DFT results

crystal	space group	case	method	remark	result
half-Heusler MgPdSb	F-43m	(110) surface, ending in MgPdSb over MgPdSb	r2SCAN	-	specific surface energy 1.0 J/m^2
V3CrAl2	Cmmm	-	r2SCAN	-	B0 107 GPa
Y8InSb3Te4	R-3m	-	r2SCAN+rVV10	-	volume-normalised absorption cross-section of a small spherical particle in water over 400–700 nm 13 μm²/μm³; volume-normalised absorption cross-section of a small spherical particle in water over 700–1350 nm 11 μm²/μm³
MnCoSb	Fm-3m	-	r2SCAN	-	lattice vibrational free energy at 50 K 33 meV per atom; lattice vibrational free energy at 100 K 30 meV per atom; lattice vibrational free energy at 200 K 13 meV per atom; lattice vibrational free energy at 298 K -15 meV per atom; lattice vibrational free energy at 600 K -143 meV per atom; lattice vibrational free energy at 1000 K -372 meV per atom
MgZrNi2	Fm-3m	-	r2SCAN	-	G 56.5 GPa; elastic modulus 148 GPa; Poisson's ratio ν 0.31; mass per unit volume 6.46 g/cm³; bulk modulus 128 GPa; elastic anisotropy index Aᵁ 0.24
K3Mo2O7Br	P63/mmc	-	r2SCAN	-	atomic volume 19 Å^3/atom
InGa3As2Sb2	R3m	(11-20)-plane biaxial strain: +3%, cell clamped out of plane	PBEsol	-	energy difference ΔE with respect to the unstrained lattice 18.86 meV per atom; average of the two in-plane principal stresses (tension taken as positive) 3.435 GPa
PuWC2	Pnma	-	r2SCAN	-	magnitude of the Pu spin magnetic moment with spin-orbit coupling 3.64 μ_B
Fe2Pd7	P-62m	-	PBEsol+DMFT	-	largest long-lived d-shell local moment in the paramagnetic state 2.967 μ_B; maximum short-time (τ = 0) d-shell moment 3.070 μ_B
MnGe2	I4/mcm	-	r2SCAN	-	G 65.7 GPa; elastic modulus 158 GPa; Poisson's ratio ν 0.20; mass per unit volume 7.29 g/cm³; bulk modulus 88.1 GPa; elastic anisotropy index Aᵁ 0.39
Mg3VSe4	Pm-3m	temperature: 300	r2SCAN+rVV10	without scattering by spins	r2SCAN-BTE phonon thermal conductivity at room temperature, maximised over all directions 15.40 W/(m·K); directionally averaged lattice thermal conductivity κl at room temperature for a monoisotopic composition (Peierls–Boltzmann equation, r2SCAN) 15.89 W/(m·K); r2SCAN phonon thermal conductivity in the a direction at room temperature from Boltzmann transport theory 15.40 W/(m·K); component of the lattice thermal conductivity tensor along b at room temperature (DFT-r2SCAN, BTE) 15.40 W/(m·K); κL along c at room temperature (r2SCAN-BTE) 15.40 W/(m·K)
GaAlS3	Cc	-	HSE06	-	formation enthalpy -1.0 eV per atom